The 197Au Mössbauer spectrum of cubic ScAgAuIn intermetallic [F-43m] was studied in r2SCAN meta-GGA, where its quadrupole splitting (QS) at the Au site equals 0.00 mm/s.

The 197Au Mössbauer spectrum of cubic NbCo4Au intermetallic [F-43m] was studied in r2SCAN meta-GGA, where its quadrupole splitting (QS) at the Au site equals 0.00 mm/s.